Computed values

[DFT-PBE] AuSbO₄ (C2/c): cell volume V (24 atoms) = 417.3 Å³, volume per atom = 17.39 Å³
[DFT-r2SCAN] Mg₆₃Zn₈GeN₄₈ (P3): unit-cell volume = 1490 Å³, number of formula units Z = 1
[DFT-HSE06] 2H-AgAlO₂: unit cell volume = 88.24 Å³, number of formula units Z = 2
[DFT-r2SCAN] LaNb₃Ga₂B₄ (C2/m): cell volume (Z = 4) = 593.6 Å³
[DFT-r2SCAN] Sc₃ZnN (Pm3̄m): conventional cell volume (5 atoms) = 84.43 Å³
[DFT-r2SCAN] fcc Zr: volume of the conventional unit cell = 93.08 Å³, number of atoms in the cell = 4, volume per atom = 23.27 Å³
[DFT-r2SCAN] Bi₂O₃ (P3̄m1): unit cell volume (5 atoms) = 76.61 Å³
[r2SCAN+rVV10] KAcSn₂O₆ (I4̄2m): volume of the unit cell = 268.8 Å³, number of formula units Z = 2, volume per atom = 13.44 Å³